First-principles data

## glassy Ge₉As₂₄Sb₂₁Se₄₆
r2SCAN+rVV10 results
remark: a learned potential made the glass; this method failed its lab check; its conductivities tend to be low
thermal conductivity (Allen-Feldman, 300 K): 0.145 W/mK
thermal diffusivity at 300 K: 0.109 mm²/s

## glassy 89La₂O₃·11Al₂O₃
r2SCAN+rVV10 results
remark: a learned potential made the glass; this method failed its lab check; its conductivities tend to be low
thermal conductivity (Allen-Feldman, 300 K): 0.717 W/mK
thermal diffusivity at 300 K: 0.344 mm²/s

## glassy 65.8ZnO·23.5In₂O₃·10.7Ga₂O₃
r2SCAN+rVV10 results
remark: a learned potential made the glass; this method failed its lab check; its conductivities tend to be low
thermal conductivity (Allen-Feldman, 300 K): 0.796 W/mK
thermal diffusivity at 300 K: 0.302 mm²/s

## amorphous Hf77La18Ba5 oxide
r2SCAN+rVV10 results
remark: a learned potential made the glass; this method failed its lab check; its conductivities tend to be low
thermal conductivity (Allen-Feldman, 300 K): 0.744 W/mK
thermal diffusivity at 300 K: 0.315 mm²/s

## glassy 34.2Ta₂O₅-45.6SiO₂-20.1HfO₂ (mol%)
r2SCAN+rVV10 results
remark: a learned potential made the glass; this method failed its lab check; its conductivities tend to be low
thermal conductivity (Allen-Feldman, 300 K): 0.629 W/mK
thermal diffusivity at 300 K: 0.312 mm²/s

## amorphous As19Se81
r2SCAN+rVV10 results
remark: a learned potential made the glass; this method failed its lab check; its conductivities tend to be low
thermal conductivity (Allen-Feldman, 300 K): 0.140 W/mK
thermal diffusivity at 300 K: 0.107 mm²/s

## glassy Si₈₉H₁₁ (2.263 g/cm3)
r2SCAN+rVV10 results
remark: a learned potential made the glass; this method failed its lab check; its conductivities tend to be low
thermal conductivity (Allen-Feldman, 300 K): 0.701 W/mK
thermal diffusivity at 300 K: 0.412 mm²/s

## glassy B₅₄C₄₆ (1.868 g/cm3)
r2SCAN+rVV10 results
remark: a learned potential made the glass; this method failed its lab check; its conductivities tend to be low
thermal conductivity (Allen-Feldman, 300 K): 1.42 W/mK
thermal diffusivity at 300 K: 0.742 mm²/s